CrNiPdPt in P2/m, no. 10
functional: SevenNet-l3i5 (machine-learned potential)
volume of the unit cell: 54.35 Å³
number of atoms in the cell: 4

Lu4S3SeTe3 in C2, no. 5
functional: PET-OMAD-S+D3(BJ) (machine-learned potential)
volume of the unit cell (22 atoms): 538.8 Å³